Computed values

1. Y3WB7 [No. 63]: HSE06 with spin–orbit coupling relaxation-time-normalized electrical conductivity of the undoped crystal at room temperature 41 ×10¹⁸ per Ω m s, relaxation-time-normalized electrical conductivity of the undoped crystal at 600 K 51 ×10¹⁸ per Ω m s, relaxation-time-normalized electrical conductivity of the undoped crystal at 900 K 61 ×10¹⁸ per Ω m s